Compound & Space group & Functional & Result \\
\hline
Mg$_{4}$Ru$_{5}$P$_{2}$ (magnesium ruthenium phosphide) & #55 & r²SCAN & mean Bader charge (Mg) 1.56 e; mean Bader charge (Ru) -1.11 e; mean Bader charge (P) -0.35 e \\
δ-AuSn & #194 & HSE & lowest optical phonon at the zone centre (negative if imaginary) 52.23 cm⁻¹ \\
Ag$_{2}$PdF$_{5}$ (silver palladium fluoride) & #71 & HSE & sizes of the largest moments within atomic spheres (Pd) 0.56 μB \\
ordered BeGe$_{0.5}$Si$_{0.5}$As$_{1.5}$P$_{0.5}$ & #1 & GGA-PBEsol & formation energy -0.22 eV per atom \\